Simulation summary

Q: What does r²SCAN give for NbRuPd₂ (P4/mmm)?
A: The density is 11.30 g/cm³, the cohesive energy is 5.53 eV/atom and the states at Fermi level is 0.83 per eV per atom.

Q: What does GGA-PBEsol give for antifluorite Na₂S (Fm3̄m) (+1% (001) biaxial strain)?
A: The longitudinal speed of sound in a polycrystal is 5.283 km/s, the transverse speed of sound in a polycrystal is 3.110 km/s and the elastic Debye temperature is 359.9 K.

Task: estimate the PBEsol, at 300 K with vibrations result for La₄Ge₃ (I4̄3d).
Answer: volume at 300 K with vibrations by PBEsol 28.30 Å³ per atom

Task: estimate the GGA-PBEsol result for the (11-20) surface of KYF4 (R-3m) (4.0 Å film).
Answer: surface energy 0.30 J/m²

Q: What does r2SCAN+rVV10 give for LiAgSn₂Te₃ (R3m)?
A: The energy of formation is -0.40 eV per atom.

Q: What does r2SCAN+rVV10 give for ZnIn2Te4 (I-42m)?
A: The calculated Kane energy of the transition across the least direct gap is 5.11 eV and the calculated height of the onset of absorption above the band gap is 0.13 eV.

Task: estimate the GW (G0W0 from PBE) result for Rb₂SiF₆ (Fm3̄m).
Answer: calculated smallest direct gap 11.48 eV

Q: What does VASP (PBEsol with hybrid band edges) give for a crystal of AlSb with zinc doping of 10^18.8 per cm³, thermally annealed at 400 °C following 800 °C growth at anion share 0.9 under hydrogen at 10^−1 bar?
A: The log10 of the holes per cm³ is 18.79, the acceptor level is 0.0335 eV and the supersaturation is -0.519 eV.